Computed values

TiNiSi-type MnNiGe by r²SCAN+DMFT at 600 K with a fixed double counting, paramagnetic, with an assumed rate for phonons => resistivity at 600 K by DMFT 191 μΩ cm, paramagnet's Seebeck coefficient at 600 K by DMFT 3 μV/K